DFT results

- Ga₄AlAsP₄ (space group No. 160): PET-OMAD-S (machine-learned potential) volume of the unit cell (hexagonal axes, 30 atoms) 620.3 Å³
- Li₅Te₂Cl (space group No. 44): HSEsol volume of the unit cell 358.7 Å³, number of formula units Z 2
- Li₂TaNbO₆ (space group No. 148): MACE-MPA-0 (machine-learned potential) volume of the unit cell (hexagonal axes) 330.7 Å³, number of formula units Z 3
- Ag₃NbS₃Se (space group No. 160): r²SCAN+SOC volume of the unit cell (hexagonal axes) 675.3 Å³, number of atoms in the cell 24, volume per atom 28.14 Å³
- Ta₄P₄TeSe₃ (space group No. 5): DFT-PBEsol (remark: doubtful: it relaxed to a cell whose proportions differ from the given one's by over 8%) volume of the unit cell 420.6 Å³, number of formula units Z 2, volume per atom 17.52 Å³
- BaSrPb₂O₆ (space group No. 123): DFT-PBE volume of the unit cell 161.7 Å³, number of atoms in the cell 10, volume per atom 16.17 Å³
- ZrCrSb (space group No. 62): DFT-r2SCAN volume of the unit cell (Z = 4) 239.4 Å³, volume per atom 19.95 Å³
- Ir₃Ge₂Te (space group No. 14): DFT (LDA) volume of the unit cell 397.7 Å³, number of atoms in the cell 24
- wakefieldite (yttrium orthovanadate): DFT-PBEsol volume of the unit cell (Z = 4) 314.4 Å³
- Si₈Ge₇C (space group No. 6): PET-MAD-S 1.6 (machine-learned potential) volume of the unit cell (16 atoms) 318.8 Å³, volume per atom 19.92 Å³
- LiCAF (LiCaAlF₆) (space group No. 163): BEEF-vdW volume of the unit cell 221.6 Å³, number of formula units Z 2, volume per atom 12.31 Å³
- CaBrO₂(ClO₂) (space group No. 5): DFT-r2SCAN volume of the unit cell (Z = 2) 238.4 Å³, volume per atom 17.03 Å³